At the DFT-r2SCAN level, Hf2Al4C5 (R-3m) shows a field gradient Vzz (Hf) of 0.51 ×10²¹ V/m², a field gradient's asymmetry (Hf) of 0.00, a quadrupole coupling size (Hf) of 41.3 MHz and a highest NQR line (Hf) of 8.85 MHz.

According to DFT-r2SCAN, a random mixed crystal of Gd2Si0.25Ge0.75O5 (P2_1/c) has a mixing energy of 3.1 meV/atom, an interaction parameter of 0.133 eV per shared site, a net spin moment of 0.00 μB/atom, a density of 7.02 g/cm³ and a volume above Vegard's law of 0.1 %.

At the r²SCAN+rVV10 with HSE06 band edges level, a nitrogen atom occupying a sulfur lattice site (N_S) in indium monosulfide (R3m) (3a site at (0, 0, 0.29)) shows a unpaired electrons (charge 0) of 1 and a unpaired electrons (charge -1) of 0.00.

According to DFT-r2SCAN, ScZrIrAg (F-43m) has a nearest neighbours (Sc–Ag) of 2.88 Å, a nearest neighbours (Sc–Ir) of 2.88 Å and a nearest neighbours (Zr–Ir) of 2.88 Å.

At the OFR2 level, a neutral nitrogen vacancy (V_N) in Hf6InN (R-3) (supercell size: 32 atoms) shows a density of states within about 0.4 eV of the Fermi level of 0.837 states/eV per atom.

At the AM05 level, BaPbAl4S8 (P422) shows a volume of 24.1 Å³/atom.

At the rMS-RPBEl level, ordered In0.4Al0.6As (I-4m2) shows a volume of 25.6 Å³/atom.

According to DFT-r2SCAN, a-MoHf (atomic ratio Mo:Hf = 78:22) (remark: a learned potential made the glass) has a density of 10.940 g/cm³, a mean coordination of 12.847, a mean bond length of 2.946 Å and a formation energy of 0.221 eV/atom.

At the r²SCAN+rVV10 level, melt-quenched amorphous Sn25.2In8Ga1.7O65 (remark: a learned potential made the glass) shows an electronic dielectric constant of 4.30 and a static dielectric constant of 14.1.

At the DFT-r2SCAN level, MgHf4Ru5 (P4/mmm) shows a formation energy of -0.70 eV/atom.

At the r²SCAN+rVV10 level, BaTiN2 (P4/nmm) shows a net magnetic moment of 0.00 μB/atom.

At the DFT-HSE06 level, MgCdSn2O6 (R3) shows a mean electron effective mass of 0.27 m_e.